{"formula": "CaPd5", "sg": "P6/mmm", "xc": "r²SCAN", "intrinsic London penetration depth from r²SCAN, with any correction for spin-orbit coupling [nm]": 47, "r2SCAN superconducting coherence length in the clean limit, including any spin-orbit correction [nm]": 1228, "λ⟨ω²⟩ [meV²]": 73.6, "logarithmic average phonon frequency ω_log in r2SCAN, including any spin-orbit correction [meV]": 10.3}
{"formula": "marcasite-type CuSe2", "xc": "r²SCAN", "intrinsic London penetration depth from r²SCAN, with any correction for spin-orbit coupling [nm]": 50, "r2SCAN superconducting coherence length in the clean limit, including any spin-orbit correction [nm]": 1127, "λ⟨ω²⟩ (r2SCAN, with any SOC correction) [meV²]": 90, "logarithmic average phonon frequency ω_log in r2SCAN, including any spin-orbit correction [meV]": 11.6, "depairing critical current density in the clean limit [MA/cm²]": 3.5}